Calculated properties

Y₄P₃Bi (space group Pm3̄m) by DFT (r2SCAN) => conventional cell volume 201.0 Å³, number of atoms in the cell 8
Li(H₂SeO₃)(HSeO₃) (space group Pc) by r²SCANh => cell volume V (Z = 2) 257.8 Å³, volume per atom 10.74 Å³
Ag₂CuIn (space group Pmm2) by SevenNet-l3i5 (machine-learned potential) => unit cell volume 140.2 Å³, number of formula units Z 2
AuGaO₂ (space group P6₃/mmc) by r²SCAN+rVV10 => cell volume (8 atoms) 95.20 Å³